First-principles data

| Crystal | Symmetry | Theory | Span between the two doping limits [eV] |
|---|---|---|---|
| Li3 Sb1 Se4 | P-43m | derived from HSE06, and from the study of doping limits (r²SCAN+rVV10, against HSE06's band edges) | 1.70 |